* cubic Rb2LaOsO6 (Fm-3m): MACE-MPA-0 (machine-learned potential) volume of the unit cell 643.8 Å³, number of formula units Z 4
* Cs2PdI4Cl (Amm2): r2SCAN+rVV10 volume of the unit cell (16 atoms) 645.1 Å³, volume per atom 40.32 Å³
* tetragonal ZrGeTe (I4/mmm): r2SCAN+rVV10 volume of the unit cell 779.8 Å³, number of atoms in the cell 36
* monoclinic Ti6Ge (C2/m): r2SCAN meta-GGA volume of the unit cell 234.9 Å³, number of atoms in the cell 14, volume per atom 16.78 Å³
* rhombohedral TaV2C2 (R-3m): r2SCAN meta-GGA volume of the unit cell (hexagonal axes, 15 atoms) 166.1 Å³
* monoclinic ScGaS3 (P2_1/m): rVV10 volume of the unit cell 231.3 Å³, number of formula units Z 2
* hexagonal CoNiSn (P6_3/mmc): r2SCAN+rVV10 volume of the unit cell 81.48 Å³, number of formula units Z 2
* Au9Sn (C2/m): r2SCAN meta-GGA volume of the unit cell 361.8 Å³, number of formula units Z 2